First-principles data

Task: estimate the r²SCAN result for Nb$_6$SbTa (space group Pm$\bar{3}$, cubic).
Answer: mean atomic volume 18 A^3/atom